Calculated properties

| Crystal | Space group | Method | Result |
|---|---|---|---|
| AgBi$_{2}$S$_{4}$ | Fd$\bar{3}$m | r2SCAN+rVV10 | unit cell volume (56 atoms) 1426 Å³ |
| ZrNb2C | P63/mmc | LDA | unit cell volume (Z = 2) 126.4 Å³; volume per atom 15.80 Å³ |
| Cs$_{2}$VO$_{3}$ | Cmcm | PBE+U | unit cell volume 486.7 Å³; number of atoms in the cell 24 |
| Zn$_{3}$Sb$_{2}$As$_{4}$ | P4$_{3}$2$_{1}$2 | r2SCAN+rVV10 | unit cell volume 1836 Å³; number of atoms in the cell 72 |
| LaYMg$_{6}$ | P4/mmm | GGA-PBEsol | unit cell volume (8 atoms) 198.2 Å³ |
| SnGe$_{14}$Si | R3m | GGA-PBEsol | unit cell volume (hexagonal axes) 1120 Å³; number of formula units Z 3 |
| LuBi(BO$_{3}$)$_{2}$ | R$\bar{3}$ | r²SCAN | unit cell volume (hexagonal axes, 30 atoms) 363.3 Å³ |
| CuAu-ordered AlGaAs2 | P-4m2 | GGA-PBEsol | unit cell volume 91.20 Å³; number of atoms in the cell 4 |